First-principles data

KNbS₃ [R3m]
functional: DFT-PBE
conventional cell volume (hexagonal axes): 363.1 Å³
number of atoms in the cell: 15